* hcp Tb: vdW-DF3-opt2 cell volume 61.48 Å³, number of atoms in the cell 2
* Cd2Sn2AsP3 in #5: WC cell volume 410.7 Å³, number of atoms in the cell 16
* NbSb2 in C2/m: DFT-PBEsol cell volume 265.9 Å³, number of formula units Z 4, volume per atom 22.15 Å³
* Sn3Sb in I-42d: rMS-RPBEl cell volume 444.7 Å³, number of formula units Z 4, volume per atom 27.79 Å³
* PSe in #14: r2SCAN+rVV10 cell volume (32 atoms) 843.5 Å³
* Hf4ZnC2P in #187: r2SCAN+SOC cell volume 125.7 Å³, number of formula units Z 1, volume per atom 15.71 Å³
* Sr2VWO6 in #225: DFT-r2SCAN cell volume (Z = 4) 491.6 Å³
* IrRuGe2 in Pmc21: PET-OMAD-S (machine-learned potential) cell volume (Z = 2) 117.5 Å³